IrCdRbBr₄Cl₂ (C2) / MACE-MPA-0+D3(BJ) (machine-learned potential) / conventional cell volume 582.5 Å³ / number of atoms in the cell 18
potassium silver palladium fluoride KAgPdF₆ (P312) / r²SCAN / unit cell volume (9 atoms) 156.1 Å³
potassium silver uranium selenide KAgUSe₃ (Cmcm) / r²SCAN+rVV10 / unit-cell volume 652.6 Å³ / number of formula units Z 4
gray elemental selenium / r²SCAN / cell volume (3 atoms) 85.85 Å³ / volume per atom 28.62 Å³
intermetallic ScRhCu₂ (I4/mmm) / r²SCAN / unit cell volume 112.0 Å³ / number of formula units Z 2
LaEuI4 (C2/c) / r²SCAN+rVV10 / unit cell volume 916.6 Å³ / number of atoms in the cell 24 / volume per atom 38.19 Å³
intermetallic IrAuSn₄ (P4/mmm) / r²SCAN+SOC / unit cell volume (Z = 1) 138.4 Å³
LaSO (I4/mmm) / PET-OMAD-S+D3(BJ) (machine-learned potential) / unit-cell volume 233.6 Å³ / number of atoms in the cell 12 / volume per atom 19.47 Å³